DFT results

Pt2Pd3Cu (P4/mmm)
functional: EAM (force field)
unit-cell volume: 85.73 Å³
number of atoms in the cell: 6

antifluorite K$_{2}$O
functional: PET-OMat-S (machine-learned potential)
unit-cell volume: 272.9 Å³
number of atoms in the cell: 12

Sc$_{2}$BiSbO$_{8}$ (#71)
functional: SCAN
unit-cell volume (24 atoms): 296.2 Å³

PdPt$_{4}$ (#12)
functional: DFT-PBEsol
unit-cell volume: 148.9 Å³
number of atoms in the cell: 10

Ag$_{2}$CoSb (#225)
functional: DFT-PBE
remark: not the ground state
unit-cell volume: 289.0 Å³
number of formula units Z: 4
volume per atom: 18.06 Å³

Cs$_{2}$InSbI$_{6}$ (#12)
functional: DFT (r2SCAN)
unit-cell volume (Z = 2): 960.0 Å³

Sc$_{2}$MgO$_{4}$ (#160)
functional: DFT (r2SCAN)
unit-cell volume (hexagonal axes, Z = 3): 255.0 Å³
volume per atom: 12.14 Å³

La$_{3}$Ga$_{3}$Al$_{2}$ (#63)
functional: DFT (r2SCAN)
unit-cell volume (Z = 4): 787.2 Å³

PtAu (#166)
functional: DFT-PBEsol
unit-cell volume (hexagonal axes, Z = 3): 95.51 Å³

LuCo$_{2}$Ge$_{2}$ (#139)
functional: MACE-MPA-0 (machine-learned potential)
unit-cell volume (10 atoms): 155.0 Å³

Sr$_{4}$SnP (#123)
functional: PET-MAD-S 1.6 (machine-learned potential)
unit-cell volume (6 atoms): 221.5 Å³

BaPtO3 (P63mc)
functional: SevenNet-0+D3(BJ) (machine-learned potential)
unit-cell volume (Z = 2): 156.5 Å³

SrBiO$_{2}$Cl (#63)
functional: r2SCAN+rVV10
unit-cell volume (Z = 4): 391.0 Å³

Cu$_{2}$CdSnTe$_{2}$Se$_{2}$ (#5)
functional: r2SCAN+rVV10
unit-cell volume: 429.6 Å³
number of atoms in the cell: 16

zinc-blende AlN
functional: revPBE+D3
unit-cell volume: 82.96 Å³
number of formula units Z: 4

CoNi$_{4}$Si$_{10}$ (#139)
functional: GFN1-xTB (tight binding)
unit-cell volume (Z = 2): 439.6 Å³
volume per atom: 14.65 Å³

In2AsBi (I-42d)
functional: DFT (r2SCAN)
unit-cell volume (16 atoms): 530.1 Å³
volume per atom: 33.13 Å³

TaSn$_{3}$S$_{6}$Se$_{2}$ (#6)
functional: r2SCAN+D3(BJ)
unit-cell volume (Z = 1): 281.8 Å³
volume per atom: 23.49 Å³

TiIn2AlO6 (R3)
functional: CHGNet 0.3.0 (machine-learned potential)
unit-cell volume (hexagonal axes, 30 atoms): 336.7 Å³

NbFe$_{4}$Al$_{8}$ (#139)
functional: DFT (r2SCAN)
unit-cell volume (26 atoms): 358.3 Å³
volume per atom: 13.78 Å³

PbGaNpCl$_{6}$ (#163)
functional: r2SCAN+U
unit-cell volume (Z = 2): 586.4 Å³

LaAgO$_{2}$ (#166)
functional: SevenNet-0 (machine-learned potential)
unit-cell volume (hexagonal axes): 237.8 Å³
number of atoms in the cell: 12
volume per atom: 19.81 Å³

ZrNb$_{3}$Si$_{4}$ (#47)
functional: PET-OMat-S (machine-learned potential)
unit-cell volume: 132.4 Å³
number of formula units Z: 1

USb (#221)
functional: DFT (r2SCAN)
unit-cell volume: 52.91 Å³
number of atoms in the cell: 2

Ca$_{2}$AsF (#166)
functional: DFT-PBE
unit-cell volume (hexagonal axes): 271.5 Å³
number of atoms in the cell: 12
volume per atom: 22.62 Å³

ZrZnGa (#12)
functional: hybrid DFT (HSE06)
unit-cell volume (Z = 4): 206.7 Å³

Rb$_{2}$NbSeBr$_{4}$Cl (#107)
functional: r2SCAN+D3(BJ)-ATM
unit-cell volume (Z = 2): 566.3 Å³

BaZn$_{2}$Bi$_{2}$ (#164)
functional: BEEF-vdW
unit-cell volume: 165.9 Å³
number of atoms in the cell: 5
volume per atom: 33.19 Å³

La$_{2}$CdO$_{4}$ (#12)
functional: DFT (r2SCAN)
unit-cell volume: 492.2 Å³
number of formula units Z: 4

SiGe (#119)
functional: GFN1-xTB (tight binding)
unit-cell volume: 71.50 Å³
number of formula units Z: 2

ordered Cs$_{0.5}$K$_{1.5}$S$_{0.5}$Se$_{0.5}$ (#160)
functional: DFT (r2SCAN)
unit-cell volume (hexagonal axes): 702.2 Å³
number of atoms in the cell: 18

FeCoNi$_{2}$ (#47)
functional: EAM (force field)
unit-cell volume: 44.46 Å³
number of formula units Z: 1